First-principles data

| Compound | Space group | System | Method | Result |
|---|---|---|---|---|
| Co8Al | I4/mmm | no spin | r²SCAN | mean density of states in a window of roughly ±0.4 eV centred on EF 1.952 states/eV per atom; ΔE vs. the FM-initialized calculation 453.1 meV per Co atom |
| kotulskite (PdTe) | P63/mmc | Nb_Pd, 1 of 16 replaced | optB88-vdW | mean density of states in a window of roughly ±0.4 eV centred on EF 0.592 states/eV per atom |
| Zr4GaB | P4/mcc | under 5 GPa | optPBE-vdW | mean density of states in a window of roughly ±0.4 eV centred on EF 1.047 states/eV per atom |
| MgScZr | P4/nmm | O_i⁰, 24-site supercell | SCAN | mean density of states in a window of roughly ±0.4 eV centred on EF 0.855 states/eV per atom |